DFT results

1. GeP, two-dimensional crystal, parallel-stacked bilayer, P on top of P: DFT (r2SCAN) IP 5.70 eV
2. CsMgBr3(10-10) [P63/mmc, #194], 19.6 Å slab: DFT (r2SCAN) surface IP 6.05 eV